DFT results

In(101)/ZnCr₂O₄(111) stack | r2SCAN+rVV10 with HSE06 band edges (remark: this method failed a lab check: a barrier's change between two metals on one substrate) | electron barrier 2.02 eV | hole barrier 2.24 eV
rhombohedral Lu₂In₂GaN₅ (space group #166) | r2SCAN+D3(BJ) (remark: without LO-TO splitting) | highest zone-center phonon 614 cm-1
monoclinic Mn₂Ir (space group #12), 9 GPa | GGA-PBEsol | volume 11.4 Å³/atom
trigonal tellurium (space group #152), Sb substitutional, in the growth environment that most promotes this defect | r2SCAN+rVV10 with HSE06 band edges | formation energy with Fermi level at valence band top (charge 0) 0.63 eV | formation energy with Fermi level at valence band top (charge -1) 0.63 eV
InCdBr3 (space group Pnma), (001) surface, 15.1 Å film | N12 | surface ionization energy 5.36 eV
rhombohedral Pb₃Sn₂S₄Se (space group #160) | r²SCAN | lowest optical phonon at the zone centre (negative if imaginary) -51.17 cm⁻¹
rhombohedral Y₂Co₃Al (space group #166) | r²SCAN | elongation of the equilibrium shape 1 | flatness of the equilibrium shape 1.057 | share of the equilibrium shape on its main form of face 30 % | mean surface energy of the equilibrium shape 1.45 J/m² | formation energy of a 5 nm particle -0.024 eV per atom | sphericity of the equilibrium shape 0.97
orthorhombic Pd₃B (space group #44) | r²SCAN | colour CIELAB (L*) 81 | colour CIELAB (a*) 2 | colour CIELAB (b*) 7 | colour CIELAB (C*) 7
tetragonal BaAg₂GaSn (space group #129) | r²SCAN | absorption of a small sphere in water (400 to 700 nm) 24 μm²/μm³ | absorption of a small sphere in water (700 to 1350 nm) 5.0 μm²/μm³
a-HfSiO₄ covered by CdW | r2SCAN with HSE06 band edges (remark: a learned potential made the glass; doubtful) | hole barrier 4.81 eV
Si₁₆.₂Al₁₁.₅Ca₈.₁B₆.₈O₃₅.₅N₂₁.₈ glass | r2SCAN+rVV10 (remark: a learned potential made the glass) | harmonic heat capacity (100 K) 0.253 J/(g K) | harmonic heat capacity (150 K) 0.411 J/(g K) | harmonic heat capacity (200 K) 0.545 J/(g K) | harmonic heat capacity (250 K) 0.658 J/(g K) | harmonic heat capacity (300 K) 0.750 J/(g K) | harmonic heat capacity (400 K) 0.886 J/(g K)
orthorhombic ScZn₂Sn₂ (space group #63) | r²SCAN | states at the Fermi level per eV per atom of its element (Sc 3d) 0.49 | states at the Fermi level per eV per atom of its element (Zn 3d) 0.004 | states at the Fermi level per eV per atom of its element (Sn 5s) 0.035 | states at the Fermi level per eV per atom of its element (Sn 5p) 0.20
LiBaYCd3Sb4 (space group P21/m) | HSE | computed least direct gap 0.52 eV
orthorhombic FrH₂PO₂ (space group #62) | r²SCAN | nearest neighbours (H–P) 1.42 Å | nearest neighbours (P–O) 1.50 Å | nearest neighbours (Fr–O) 3.12 Å
tetragonal LaRhIrGa₂ (space group #119) | r²SCAN | mean Bader basin volume (La) 21.2 Å³ | mean Bader basin volume (Rh) 19.6 Å³ | mean Bader basin volume (Ir) 22.7 Å³ | mean Bader basin volume (Ga) 15.3 Å³
ThHg3 (space group P63/mmc) | r²SCAN | interband ε2 (0.5 eV) 75 | interband ε2 (0.75 eV) 72 | interband ε2 (1 eV) 57 | interband ε2 (1.25 eV) 36 | interband ε2 (1.5 eV) 26 | interband ε2 (2 eV) 12
tetragonal NiCu₆Au (space group #123) | r²SCAN | resistivity times mean free path along worst axis 11.3 ×10⁻¹⁶ Ω m²
orthorhombic La₃Rh₂Zn₂Si₄ (space group #71) | r²SCAN | interband ε2 (0.5 eV) 44 | interband ε2 (0.75 eV) 30 | interband ε2 (1 eV) 27 | interband ε2 (1.25 eV) 25 | interband ε2 (1.5 eV) 17 | interband ε2 (2 eV) 19
hexagonal NbSnS₂Se₂ (space group #187) | rVV10 | lowest optical phonon at the zone centre (negative if imaginary) 15.76 cm⁻¹
(110) orthorhombic Ti₃Rh₂Pt surface (space group #65), half a plane of Rh termination above Ti and Rh | r²SCAN | work function 3.92 eV
amorphous Zn46In32Ga22 oxide | r2SCAN+rVV10 (remark: a learned potential made the glass) | Cahill-Pohl minimum thermal conductivity at 300 K 0.93 W/(m K) | Cahill-Pohl minimum thermal conductivity at high temperature 1.0 W/(m K) | longitudinal speed of sound 5.05 km/s | transverse speed of sound 2.52 km/s
hexagonal Nb₅Si₃B (space group #193) | r²SCAN | resistivity at 300 K 40.0 μΩ cm
monoclinic cobalt nickel cyclotetraphosphate (NiCoP₄O₁₂) (space group #15), at T = 300 K | r2SCAN+U | lattice thermal conductivity 1.9 W/(m K) | isotopically pure lattice thermal conductivity 1.9 W/(m K) | lattice thermal conductivity in 100 nm grains 1.6 W/(m K) | lattice thermal diffusivity 0.84 mm²/s | isochoric heat capacity 2.24 MJ/(m³ K)
tetragonal SrCu₂Au₄ (space group #139) | r²SCAN | formation energy -0.31 eV/atom